First-principles data

formula & symmetry & case & method & remark & result \\
\hline
Ga$_2$S$_3$ (gallium sesquisulfide) & Imm2, No. 44 & $\mathrm{Zn_{Ga}}$ & hybrid DFT (HSE06) & further charges may be stable & transition level above valence band (0/-1) 0.56 eV; transition level below conduction band (0/-1) 2.02 eV \\
Li$_8$Ti$_4$O$_{11}$ & P1, No. 1 & - & hybrid DFT (HSE06) & - & calculated band gap 1.45 eV \\
BaAuAl & P213 & - & DFT (r2SCAN) & - & mean Bader basin volume (Ba) 29.6 Å³; mean Bader basin volume (Au) 40.9 Å³; mean Bader basin volume (Al) 15.4 Å³ \\
B20 RhSn & - & - & HSE06 with spin–orbit coupling & - & undoped conductivity over relaxation time (300 K) 71 ×10¹⁸ per Ω m s; undoped conductivity over relaxation time (600 K) 73 ×10¹⁸ per Ω m s; undoped conductivity over relaxation time (900 K) 78 ×10¹⁸ per Ω m s \\
Zr$_2$AsN & P6$_3$/mmc, No. 194 & - & DFT (r2SCAN) & - & absorption of a small sphere in water (400 to 700 nm) 14 μm²/μm³; absorption of a small sphere in water (700 to 1350 nm) 5.1 μm²/μm³ \\
B1 barium monoxide & - & $\mathrm{Sr_{Ba}}$, growth conditions most conducive to defect formation & r²SCAN with HSE06 band edges & - & formation energy with Fermi level at valence band top (charge 0) 0.02 eV \\
Na$_4$SrBr$_6$ & Cmcm, No. 63 & - & r²SCAN+rVV10 & - & electron effective mass 0.34 m_e \\
Fe3Cu & Cmmm & - & DFT (r2SCAN) & - & magnetic moment 2.02 μB/atom \\
BaSnF6 & R-3, rhombohedral & hydrogen interstitial (H(i)) & hybrid DFT (HSE06) & - & transition level above valence band (+1/-1) 6.21 eV; transition level below conduction band (+1/-1) 1.64 eV \\
Co$_3$PtSe$_8$ & C2/m, No. 12 & - & r²SCAN+rVV10 & - & colour CIELAB (L*) 75; colour CIELAB (a*) -1; colour CIELAB (b*) -3; colour CIELAB (C*) 3 \\
ordered V$_5$Ge$_{1.5}$Si$_{1.5}$ & Fmm2, No. 42 & - & DFT (r2SCAN) & - & log moment slope with log volume 14.0; hydrostatic bulk modulus 153 GPa \\
Sr3In & P4/mmm & - & PET-OMAD-S (machine-learned potential) & - & elastic constant C44 13.73 GPa; Poisson's ratio (Hill average) 0.247; longitudinal speed of sound in a polycrystal 2.795 km/s; transverse speed of sound in a polycrystal 1.620 km/s; elastic Debye temperature 153.8 K \\
Au$_8$CuIn$_2$ & Immm, No. 71 & - & HISS & - & calculated band gap 0.00 eV \\
CaNi$_3$ZnC & P6/mmm, No. 191 & - & DFT (r2SCAN) & - & wavelength (dip in reflectance) 700 nm; reflectance (dip in reflectance) 48 % \\
Mg3NpN4 & I4/mmm & - & DFT (r2SCAN) & - & largest spin moment within a sphere 1.05 μB \\
Ca$_4$Fe$_9$O$_{17}$ & P1, No. 1 & - & r²SCAN+U & - & elastic constant (C44) 49.4 GPa; elastic constant (C55) 48.4 GPa; elastic constant (C66) 58.2 GPa; elastic constant (C14) 0.1 GPa; elastic constant (C15) 0.6 GPa; elastic constant (C16) 1.6 GPa \\